DFT results

cubic Cu6 S8 Sn1 Te1 [F-43m, No. 216] / MACE-MPA-0 (machine-learned potential) / unit cell volume 1311 Å³ / number of atoms in the cell 64 / volume per atom 20.49 Å³
trigonal B2 Ba1 O8 Si2 [P-3, No. 147] / r2SCAN meta-GGA / volume of the unit cell (Z = 1) 158.0 Å³ / volume per atom 12.15 Å³
monoclinic ordered WSe$_{0.5}$S$_{0.5}$Te [Pm, No. 6] / optPBE-vdW / unit cell volume (12 atoms) 283.4 Å³ / volume per atom 23.61 Å³
Co2AlSiGe2 [P-4m2] / DFT (PBEsol) / conventional cell volume (Z = 1) 83.37 Å³
cubic Co1 Ni16 O32 Si7 [P-43m, No. 215] / r²SCAN+U / cell volume (56 atoms) 526.4 Å³
orthorhombic intermetallic Fe$_2$PtPd [Pmm2, No. 25] / DFT (PBEsol) / cell volume V (12 atoms) 159.4 Å³ / volume per atom 13.28 Å³
CsSr2O6I [R-3] / DFT-LDA / volume of the unit cell (hexagonal axes) 517.3 Å³ / number of atoms in the cell 30 / volume per atom 17.24 Å³
orthorhombic Al2 H3 O6 V1 [Pnma, No. 62] / r²SCAN+U+rVV10 / unit cell volume 369.6 Å³ / number of atoms in the cell 48
monoclinic vanadium oxide (V$_2$O$_5$) [Cc, No. 9] / r2SCAN meta-GGA / cell volume V (28 atoms) 376.9 Å³
trigonal Cd3 Hg3 S1 Se5 [P3m1, No. 156] / DFT (PBEsol) / unit cell volume 336.7 Å³ / number of formula units Z 1 / volume per atom 28.06 Å³
cubic ordered HgSe$_{0.75}$S$_{0.25}$ [P-43m, No. 215] / DFT-LDA / unit-cell volume 218.5 Å³ / number of atoms in the cell 8 / volume per atom 27.31 Å³
GaVO4 [Cmcm] / r2SCAN meta-GGA / unit cell volume (Z = 4) 274.9 Å³
trigonal I2 Mg1 Sb2 Te3 [P-3m1, No. 164] / r²SCAN+rVV10 / unit cell volume 273.0 Å³ / number of atoms in the cell 8
L11 PtAg [R-3m, No. 166] / vdW-DF-C09 / conventional cell volume (hexagonal axes) 94.59 Å³ / number of atoms in the cell 6
tetragonal intermetallic MoIr$_4$Al$_3$ [P4/mmm, No. 123] / DFT (PBEsol) / unit cell volume (8 atoms) 111.5 Å³
orthorhombic Ge1 O8 Sn3 [Pmmm, No. 47] / MACE-MPA-0 (machine-learned potential) / unit cell volume 142.5 Å³ / number of formula units Z 1
rhombohedral Li2 O6 Sb1 Ta1 [R3, No. 146] / DFT (PBEsol) / volume of the unit cell (hexagonal axes) 313.3 Å³ / number of formula units Z 3 / volume per atom 10.44 Å³
RaSrBiSbO6 [F-43m] / r2SCAN meta-GGA / unit cell volume (Z = 4) 629.8 Å³
rhombohedral C1 Ge1 Pb2 [R3m, No. 160] / DFT (PBEsol) / unit cell volume (hexagonal axes) 297.1 Å³ / number of formula units Z 3
tetragonal scandium titanium zinc nitride (Sc$_2$TiZnN) [P4/mmm, No. 123] / DFT (PBEsol) / conventional cell volume 76.76 Å³ / number of atoms in the cell 5
CsCl-type NiBe / DFT (PBE) / cell volume V (2 atoms) 17.82 Å³ / volume per atom 8.908 Å³
Tm4B6O15 [C2/c] / r2SCAN meta-GGA / unit cell volume 919.0 Å³ / number of formula units Z 4 / volume per atom 9.190 Å³
triclinic ordered Ta$_{0.5}$Nb$_{0.5}$As$_2$ [P1, No. 1] / HISS / cell volume V (6 atoms) 105.9 Å³
orthorhombic Al1 Cu2 Ga1 O7 Sr2 [Ima2, No. 46] / r2SCAN meta-GGA / unit cell volume (52 atoms) 641.2 Å³ / volume per atom 12.33 Å³